- Ni4Hf (I4/m): HISS conventional cell volume 121.9 Å³, number of atoms in the cell 10, volume per atom 12.19 Å³
- Na3HTe (P63/mmc): DFT-r2SCAN conventional cell volume 212.0 Å³, number of formula units Z 2